Calculated properties

compound	space group	case	theory	remark	surface energy σ [J m-2]
AlHF2 (100) surface	C2/c	-	DFT (r2SCAN)	-	0.70
Ir3Sm5 (221) surface	P4/ncc	alternative termination	DFT (r2SCAN)	perhaps lowered by a distortion	1.13
IrMgY (10-10) surface	P-62m	-	DFT (r2SCAN)	-	1.31
In5P3S3 (010) surface	Pmm2	-	r2SCAN+rVV10	-	0.69
ordered Cd0.5Hg0.5Se0.5Te0.5 (11-20) surface	R3m	d_slab = 4.5 Å	PET-MAD-S 1.6 (machine-learned potential)	-	0.20
Zn2SiO4	I-42d	(101) surface	r2SCAN+rVV10	-	1.32
yttrium hexacyanocobaltate(III)	P63/mmc	(11-20) surface plane, terminated by 2 C over 2 N and YCoC2N2	DFT (r2SCAN)	-	0.79
Ga2TeS2 (100) surface	Cc	-	r2SCAN+rVV10	may be polar	0.45
AlAuZn2Se4 (11-23) surface	R-3m	-	DFT (r2SCAN)	-	0.43
monoclinic dysprosium(III) oxide (100) surface	-	terminated by a half-occupied layer of O over DyO	DFT (r2SCAN)	-	1.30
PtMg15O16 (001) surface	P42/mmc	-	DFT (r2SCAN)	perhaps lowered by a distortion	0.26
ordered In2S1.5Se1.5 (100) surface	C2	d_slab = 14.7 Å	hybrid DFT (HSE06)	-	0.31
LaRhNiSnAs	P4/nmm	(100) surface, 4.3 Å film	DFT (LDA)	doubtful: it includes the strain energy of another functional's geometry	1.20
BeFeB (131) surface	Cmcm	-	DFT (r2SCAN)	-	2.49
NiAs2O4	P42/mbc	(100) surface	DFT (r2SCAN)	-	0.47
TiSi39C40 (100) surface	Pm	-	DFT (r2SCAN)	-	3.00
Rh3Sc2Ge5 (20-1) surface	C2/c	-	DFT (PBEsol)	-	1.15
CuSb2 (311) surface	Fm-3m	-	r2SCAN+rVV10	-	0.41
BiCuO2 (010) surface	C2/m	d_slab = 7.2 Å	AM05	doubtful: it includes the strain energy of another functional's geometry	0.36
Cu2TbSi2 (101) surface	I4/mmm	-	DFT (r2SCAN)	-	1.71
AuPS4 (110) surface	P-1	-	r2SCAN+rVV10	-	0.11
Nb2Tc	I4/mmm	(116) surface	DFT (r2SCAN)	-	2.93
Sr2FeCrAsO3	P4/nmm	(102) surface	DFT (r2SCAN)	-	0.99
In5AgLa (112) surface	P4/mmm	terminated by 2 In over LaAgIn	DFT (r2SCAN)	-	0.62